Computed values

r²SCAN+rVV10 with HSE06 band edges gives a S_i center in I-WCu2S4 (I-42m) (under the most favorable growth conditions for the defect) a formation energy with Fermi level at valence band top (charge +2) of 1.45 eV, a formation energy with Fermi level at valence band top (charge +1) of 1.04 eV, a formation energy with Fermi level at valence band top (charge 0) of 1.51 eV, a formation energy with Fermi level at valence band top (charge -1) of 3.84 eV and a formation energy with Fermi level at valence band top (charge -2) of 7.07 eV.

r²SCAN with HSE06 band edges predicts that a Zr_Sc center in ScAgSe2 (P-3m1) (under the most favorable growth conditions for the defect) has a formation energy with Fermi level at valence band top (charge +1) of -0.24 eV, a formation energy with Fermi level at valence band top (charge 0) of 1.04 eV and a formation energy with Fermi level at valence band top (charge -2) of 4.41 eV.